D019 Fe3Ga(0001) surface (P63/mmc), Fe3Ga-terminated, with Fe3Ga beneath | r2SCAN | change in distance of the outermost Fe atoms from the slab midplane on relaxation -0.06 Å | change in distance of the outermost Ga atoms from the slab midplane on relaxation 0.24 Å